Simulation summary

With r2SCAN+U shifted to the HSE06 gap, we obtain for V$_{2}$FeO$_{4}$ in C2/c a refractive index at long wavelengths of 2.25, an electronic permittivity of 5.07, a refractive index at 589 nm of 2.50, a birefringence at long wavelengths of 0.109, a birefringence at 589 nm of 0.167 and an onset of direct absorption at 1 per μm of 2.34 eV.
With r2SCAN shifted to the HSE06 gap, we obtain for SnCuTb$_{3}$S$_{7}$ in P6$_{3}$ a refractive index at long wavelengths of 2.60, an electronic permittivity of 6.76, a refractive index at 589 nm of 2.78, a birefringence at long wavelengths of 0.024, a birefringence at 589 nm of 0.042 and an onset of direct absorption at 1 per μm of 2.78 eV.
Calculations on Np$_{2}$YRb$_{3}$Te$_{6}$ in C2/m with r2SCAN+rVV10 shifted to the HSE06 gap yield a refractive index at long wavelengths of 2.48, an electronic permittivity of 6.16, a refractive index at 589 nm of 3.05, a birefringence at long wavelengths of 0.276, a birefringence at 589 nm of 0.975 and an onset of direct absorption at 1 per μm of 1.98 eV.
With r2SCAN+rVV10 shifted to the HSE06 gap, we obtain for TiAg$_{2}$Tl$_{2}$Se$_{4}$ in C222 a refractive index at long wavelengths of 2.85, an electronic permittivity of 8.13, a refractive index at 589 nm of 3.38, a birefringence at long wavelengths of 0.090, a birefringence at 589 nm of 0.275 and an onset of direct absorption at 1 per μm of 2.29 eV.
Calculations on Rb3Sc3TiSe8 in R-3m with r2SCAN+rVV10 shifted to the HSE06 gap yield a refractive index at long wavelengths of 2.58, an electronic permittivity of 6.63, a refractive index at 589 nm of 2.84, a birefringence at long wavelengths of 0.336, a birefringence at 589 nm of 0.271 and an onset of direct absorption at 1 per μm of 1.55 eV.
With r2SCAN shifted to the HSE06 gap, we obtain for AgSbOS in P21 a refractive index at long wavelengths of 2.51, an electronic permittivity of 6.31, a refractive index at 589 nm of 2.79, a birefringence at long wavelengths of 0.129, a birefringence at 589 nm of 0.267 and an onset of direct absorption at 1 per μm of 2.01 eV.
Calculations on ZnCd$_{5}$O$_{6}$ in C2/m with r2SCAN shifted to the HSE06 gap yield a refractive index at long wavelengths of 2.26, an electronic permittivity of 5.09, a refractive index at 589 nm of 2.43, a birefringence at long wavelengths of 0.003, a birefringence at 589 nm of 0.009 and an onset of direct absorption at 1 per μm of 2.42 eV.
With r2SCAN+U shifted to the HSE06 gap, we obtain for SrNiReO6 in C2 a refractive index at long wavelengths of 2.26, an electronic permittivity of 5.12, a refractive index at 589 nm of 2.41, a birefringence at long wavelengths of 0.265, a birefringence at 589 nm of 0.353 and a Abbe number of 9.6.